Simulation summary

- SnS2 (Fd-3m), Ga on Sn's site: r²SCAN with HSE06 band edges unpaired electron number in the q = +1 state 0.00, unpaired electron number in the q = 0 state 1, unpaired electron number in the q = -1 state 0.00
- SrZnF4 (I41/a), interstitial F: r²SCAN with HSE06 band edges (remark: further charges may be stable) unpaired electron number in the q = 0 state 1, unpaired electron number in the q = -1 state 0.00
- MgZnSe2 (Pmc2_1, orthorhombic), lithium-on-magnesium substitution (Li(Mg)): r²SCAN+rVV10 with HSE06 band edges (remark: further charges may be stable) unpaired electron number in the q = 0 state 1, unpaired electron number in the q = -1 state 0.00
- Sn7GeO16 (Immm, orthorhombic), aluminum-on-germanium substitution (Al(Ge)): r²SCAN with HSE06 band edges (remark: further charges may be stable) unpaired electron number in the q = 0 state 1, unpaired electron number in the q = -1 state 0.00
- Sr6SnO8 (Fm-3m), interstitial O: r²SCAN with HSE06 band edges unpaired electron number in the q = +1 state 1, unpaired electron number in the q = 0 state 0.00, unpaired electron number in the q = -1 state 1, unpaired electron number in the q = -2 state 0.00
- SrGa2Ge2O8 (P2_1/c, monoclinic), gallium-on-strontium antisite (Ga(Sr)): r²SCAN with HSE06 band edges unpaired electron number in the q = +1 state 0.00, unpaired electron number in the q = 0 state 1, unpaired electron number in the q = -1 state 0.00
- Cs2Ac2ZrSe6 (C2/m), Ba on Cs's site: r²SCAN+rVV10 with HSE06 band edges (remark: further charges may be stable) unpaired electron number in the q = +1 state 0.00, unpaired electron number in the q = 0 state 1
- K4GeSe4 (P-43n, cubic), vacant selenium site (Va(Se)), site 24i at 0.1 0.35 0.61: r²SCAN+rVV10 with HSE06 band edges (remark: further charges may be stable) unpaired electron number in the q = +2 state 0.00, unpaired electron number in the q = +1 state 1, unpaired electron number in the q = 0 state 0.00
- fresnoite (Ba2TiSi2O8), aluminum-on-silicon substitution (Al(Si)): r²SCAN with HSE06 band edges unpaired electron number in the q = +1 state 0.00, unpaired electron number in the q = 0 state 1, unpaired electron number in the q = -1 state 0.00
- β-PbO (Pbcm), N on O's site: r²SCAN+rVV10 with HSE06 band edges unpaired electron number in the q = +3 state 2, unpaired electron number in the q = +1 state 0.00, unpaired electron number in the q = 0 state 1, unpaired electron number in the q = -1 state 0.00
- Cu2CdSnTe3S (Cm), Co on Sn's site: r²SCAN+rVV10 with HSE06 band edges (remark: further charges may be stable) unpaired electron number in the q = 0 state 3, unpaired electron number in the q = -1 state 4, unpaired electron number in the q = -2 state 3
- MgAl2SiN4 (I-42m), Si vacancy: r²SCAN with HSE06 band edges (remark: further charges may be stable) unpaired electron number in the q = +4 state 0.00, unpaired electron number in the q = +3 state 1, unpaired electron number in the q = +2 state 0.00, unpaired electron number in the q = -1 state 3, unpaired electron number in the q = -2 state 2, unpaired electron number in the q = -3 state 1
- NaVO2F2 (P2_1, monoclinic), nitrogen-on-oxygen substitution (N(O)), site 2a at 0.41 0.51 0.86: r²SCAN with HSE06 band edges (remark: further charges may be stable) unpaired electron number in the q = +3 state 0.00, unpaired electron number in the q = +2 state 1, unpaired electron number in the q = +1 state 0.00
- CeHf3O8 (P-1, triclinic), yttrium-on-cerium substitution (Y(Ce)): r²SCAN with HSE06 band edges unpaired electron number in the q = +1 state 0.00, unpaired electron number in the q = 0 state 1, unpaired electron number in the q = -1 state 0.00
- kesterite-type Cu2ZnSnS4, vanadium-on-tin substitution: r²SCAN with HSE06 band edges unpaired electron number in the q = +1 state 0.00, unpaired electron number in the q = 0 state 1, unpaired electron number in the q = -1 state 2
- zircon-type HfSiO4, aluminum-on-silicon substitution (Al(Si)): r²SCAN with HSE06 band edges (remark: further charges may be stable) unpaired electron number in the q = 0 state 1, unpaired electron number in the q = -1 state 0.00